Simulation summary

formula, space group, method, result
Lu6Ge4O17, P2/c, DFT-r2SCAN, 11 component of the elastic stiffness tensor in Voigt notation 196 GPa; 12 component of the elastic stiffness tensor in Voigt notation 92.7 GPa; 13 component of the elastic stiffness tensor in Voigt notation 110 GPa; 22 component of the elastic stiffness tensor in Voigt notation 234 GPa; 23 component of the elastic stiffness tensor in Voigt notation 61.7 GPa; 33 component of the elastic stiffness tensor in Voigt notation 161 GPa
Yb3Ge5 on Ge(111), -, r2SCAN with HSE06 band edges, Schottky barrier height for electrons 0.28 eV; Schottky barrier height for holes 0.37 eV
Pd5Ag2Cu, I4/mmm, SevenNet-0 (machine-learned potential), atomic volume 15.7 Å3/atom
Th3As4, Pnma, DFT-HSE06, E_f -1.38 eV/atom